tetragonal ordered Ba2.5Ca0.5InO [I4/mmm, tetragonal]; r2SCAN+rVV10; density: 5.28 g/cm³; energy above competing phases: 70 meV/atom; cohesive energy: 3.87 eV/atom; states at Fermi level: 0.80 per eV per atom
triclinic Li2Mn2Hg13O3 [P-1, triclinic]; r2SCAN meta-GGA; density: 11.34 g/cm³; cohesive energy: 1.87 eV/atom; states at Fermi level: 0.25 per eV per atom
KLaHf2O6 [Cm]; r2SCAN meta-GGA; density: 7.66 g/cm³; energy above competing phases: -5 meV/atom; cohesive energy: 6.98 eV/atom
Tl2BrCl [P21/m]; r2SCAN+rVV10; density: 6.69 g/cm³; cohesive energy: 2.92 eV/atom
monoclinic KCl2 [C2/m, monoclinic]; r2SCAN meta-GGA; density: 1.90 g/cm³; energy above competing phases: 10 meV/atom; cohesive energy: 2.68 eV/atom
tetragonal CsNa2MgP [P4/nmm, tetragonal]; r2SCAN+rVV10; density: 2.24 g/cm³; energy above competing phases: 65 meV/atom; cohesive energy: 2.10 eV/atom; states at Fermi level: 0.19 per eV per atom
trigonal Y3Mg2N4Cl [P-3m1, trigonal]; r2SCAN meta-GGA; density: 4.53 g/cm³; energy above competing phases: 30 meV/atom; cohesive energy: 5.32 eV/atom
rhombohedral Ac2CCl2 [R-3m, rhombohedral]; r2SCAN+rVV10; density: 6.18 g/cm³; energy above competing phases: 154 meV/atom; cohesive energy: 5.18 eV/atom
orthorhombic Ba2Co2O5 [Ama2, orthorhombic]; r2SCAN+U; density: 5.63 g/cm³
tetragonal TiCr2H6 [I4/mmm, tetragonal], without spin polarization; r2SCAN meta-GGA; density: 4.81 g/cm³; cohesive energy: 2.93 eV/atom; states at Fermi level: 0.669 per eV per atom
triclinic PbCl2·2H2O [P1, triclinic], without spin polarization; r2SCAN+rVV10; density: 3.94 g/cm³; cohesive energy: 3.50 eV/atom
hexagonal TmPtP [P-6m2, hexagonal]; r2SCAN meta-GGA; density: 11.92 g/cm³; states at Fermi level: 0.33 per eV per atom